First-principles data

r²SCAN+rVV10 shifted to the HSE06 gap run on RbAlThS₄ (P2₁/m, #11) finished: zero-frequency electronic refractive index = 2.22, ε_inf = 4.93, index of refraction at 589 nm = 2.32, optical anisotropy Δn in the long-wavelength limit = 0.092, double refraction for 589 nm light = 0.115, Abbe number (νd) = 16
r²SCAN shifted to the HSE06 gap run on AgPO₂F₂ (C2/c, #15) finished: zero-frequency electronic refractive index = 1.54, ε_inf = 2.37, index of refraction at 589 nm = 1.55, optical anisotropy Δn in the long-wavelength limit = 0.023, double refraction for 589 nm light = 0.026, Abbe number (νd) = 55
r²SCAN shifted to the HSE06 gap run on Li₂Mg₂US₆ (C2/m, #12) finished: zero-frequency electronic refractive index = 2.45, ε_inf = 5.99, index of refraction at 589 nm = 2.69, optical anisotropy Δn in the long-wavelength limit = 0.146, double refraction for 589 nm light = 0.232, direct absorption edge (α = 1 μm⁻¹) = 2.55 eV
r²SCAN shifted to the HSE06 gap + spin-orbit coupling run on SrCa2Te3 (P-3m1) finished: zero-frequency electronic refractive index = 2.39, ε_inf = 5.70, index of refraction at 589 nm = 2.57, optical anisotropy Δn in the long-wavelength limit = 0.002, double refraction for 589 nm light = 0.003, direct absorption edge (α = 1 μm⁻¹) = 3.14 eV
r²SCAN shifted to the HSE06 gap run on seligmannite (PbCuAsS₃) finished: zero-frequency electronic refractive index = 2.81, ε_inf = 7.90, index of refraction at 589 nm = 3.18, optical anisotropy Δn in the long-wavelength limit = 0.040, double refraction for 589 nm light = 0.096, direct absorption edge (α = 1 μm⁻¹) = 2.21 eV
r²SCAN shifted to the HSE06 gap + spin-orbit coupling run on C₅H₉NO₂PbS (P2₁, #4) finished: zero-frequency electronic refractive index = 1.95, ε_inf = 3.81, index of refraction at 589 nm = 2.02, optical anisotropy Δn in the long-wavelength limit = 0.121, double refraction for 589 nm light = 0.169, Abbe number (νd) = 17
r²SCAN+rVV10 shifted to the HSE06 gap run on Bi₂AsS₂ (C2/m, #12) finished: zero-frequency electronic refractive index = 3.90, ε_inf = 15.2, index of refraction at 589 nm = 4.35, optical anisotropy Δn in the long-wavelength limit = 0.118, double refraction for 589 nm light = 0.730, direct absorption edge (α = 1 μm⁻¹) = 0.85 eV
r²SCAN+rVV10 shifted to the HSE06 gap run on MgCdMnTe₃ (P3m1, #156) finished: zero-frequency electronic refractive index = 2.48, ε_inf = 6.17, index of refraction at 589 nm = 2.72, optical anisotropy Δn in the long-wavelength limit = 0.016, double refraction for 589 nm light = 0.040, direct absorption edge (α = 1 μm⁻¹) = 2.56 eV
r²SCAN+rVV10 shifted to the HSE06 gap run on C₁₅H₁₄O₂ (P1̄, #2) finished: zero-frequency electronic refractive index = 1.83, ε_inf = 3.34, index of refraction at 589 nm = 1.90, optical anisotropy Δn in the long-wavelength limit = 0.387, double refraction for 589 nm light = 0.485, Abbe number (νd) = 13
r²SCAN shifted to the HSE06 gap run on KEr₂CuSe₄ (Cmcm, #63) finished: zero-frequency electronic refractive index = 2.48, ε_inf = 6.16, index of refraction at 589 nm = 2.69, optical anisotropy Δn in the long-wavelength limit = 0.108, double refraction for 589 nm light = 0.128, direct absorption edge (α = 1 μm⁻¹) = 2.24 eV
r²SCAN+rVV10 shifted to the HSE06 gap run on Na3La2SmS6 (C2/m) finished: zero-frequency electronic refractive index = 2.23, ε_inf = 4.98, index of refraction at 589 nm = 2.35, optical anisotropy Δn in the long-wavelength limit = 0.119, double refraction for 589 nm light = 0.142, Abbe number (νd) = 14
r²SCAN shifted to the HSE06 gap run on Na₇H₅O (Cmcm, #63) finished: zero-frequency electronic refractive index = 1.64, ε_inf = 2.70, index of refraction at 589 nm = 1.69, optical anisotropy Δn in the long-wavelength limit = 0.039, double refraction for 589 nm light = 0.044, Abbe number (νd) = 19
r²SCAN shifted to the HSE06 gap run on Fr₃RhF₆ (Fm3̄m, #225) finished: zero-frequency electronic refractive index = 1.60, ε_inf = 2.57, index of refraction at 589 nm = 1.62, Abbe number (νd) = 64, direct absorption edge (α = 1 μm⁻¹) = 7.16 eV, calculated onset–gap separation (E_onset − E_gap) = 2.48 eV
r²SCAN+rVV10 shifted to the HSE06 gap run on C7H13BF3N (P21/m) finished: zero-frequency electronic refractive index = 1.55, ε_inf = 2.42, index of refraction at 589 nm = 1.56, optical anisotropy Δn in the long-wavelength limit = 0.008, double refraction for 589 nm light = 0.008, Abbe number (νd) = 85
r²SCAN shifted to the HSE06 gap run on CaAl₂Si₂O₈ (P3̄c1, #165) finished: zero-frequency electronic refractive index = 1.57, ε_inf = 2.45, index of refraction at 589 nm = 1.58, optical anisotropy Δn in the long-wavelength limit = 0.003, double refraction for 589 nm light = 0.004, Abbe number (νd) = 76; vs observed: CaAl2Si2O8 (anorthite, P-1): refractive index 1.585 (average), size of the birefringence 0.013 (at 589 nm, approximate value)
r²SCAN shifted to the HSE06 gap run on Cu₃POSe₃ (Cm, #8) finished: zero-frequency electronic refractive index = 2.83, ε_inf = 7.99, index of refraction at 589 nm = 3.22, optical anisotropy Δn in the long-wavelength limit = 0.298, double refraction for 589 nm light = 0.247, direct absorption edge (α = 1 μm⁻¹) = 1.69 eV